Simulation summary

GeSiS4 [I-4], (110) surface, ending in half a plane of Ge over S by r2SCAN → outer atoms move out from slab middle (Ge) -1.14 Å
La5RuSn2 [Pbam], (010) surface, ending in La over Sn by r2SCAN → outer atoms move out from slab middle (La) -0.13 Å
M'-LuTaO4 [P2/c], (10-1) surface, ending in O over LuTaO2 by r2SCAN → outer atoms move out from slab middle (O) 0.23 Å
rock-salt thulium nitride, (1 1 0) surface plane, TmN-terminated, with TmN beneath by r2SCAN → outer atoms move out from slab middle (Tm) -0.10 Å, outer atoms move out from slab middle (N) -0.16 Å
iridium(III) sulfide [Pbcn], (0 1 0) surface plane, S-terminated, with 2 S beneath by r2SCAN → outer atoms move out from slab middle (S) -0.02 Å
B19 IrW, (1 0 0) surface plane, IrW-terminated, with IrW beneath by r2SCAN → outer atoms move out from slab middle (W) -0.12 Å, outer atoms move out from slab middle (Ir) -0.04 Å
GeIn₂S₄ [C2/m], (1 0 0) surface plane, terminated by half a plane of Ge, with S beneath by r2SCAN → outer atoms move out from slab middle (Ge) -0.37 Å
C6H2Cl4InN2S4 [Cmcm], (001) surface, ending in 0.5 Cl (out of S2Cl) over half a plane of InCl2, N, S2Cl0.5 (out of S2Cl), 2 C, C2H2, 2 C and S2Cl by r2SCAN+rVV10 → outer atoms move out from slab middle (Cl) -1.11 Å
calcium gallium niobium oxide Ca₄GaNbO₈ [P2₁/c], (1 0 -1) surface plane, NbO₂-terminated, with Ca beneath by r2SCAN → outer atoms move out from slab middle (Nb) -0.05 Å, outer atoms move out from slab middle (O) 0.56 Å
platinum nickel germanide Pt₂NiGe [Fmmm], (0 1 0) surface plane, terminated by half a plane of Pt, with Ni beneath by r2SCAN → outer atoms move out from slab middle (Pt) -0.31 Å
zirconium vanadium carbide Zr₂V₂C₃ [C2/m], (3 1 -1) surface plane, V-terminated, with Zr₂C₃ beneath by r2SCAN → outer atoms move out from slab middle (V) -0.25 Å
Pr3WO6(BO3) [P63], (10-10) surface, ending in 2 O over O by r2SCAN → outer atoms move out from slab middle (O) -0.02 Å
zinc manganese chromium sulfide ZnMnCrS₄ [Imma], (1 0 1) surface plane, terminated by half a plane of Mn, with Zn beneath by r2SCAN → outer atoms move out from slab middle (Mn) -0.29 Å
zircon-type holmium orthovanadate, (1 1 0) surface plane, terminated by 2 O, with HoV beneath by r2SCAN → outer atoms move out from slab middle (O) 0.04 Å
intermetallic MnCoAl₂ [P4/mmm], (1 0 0) surface plane, terminated by half a plane of Al, with MnCo beneath by r2SCAN → outer atoms move out from slab middle (Al) -0.02 Å
La3MgBi5 [P63/mcm], (10-10) surface, ending in La over Bi by r2SCAN+rVV10 → outer atoms move out from slab middle (La) -0.31 Å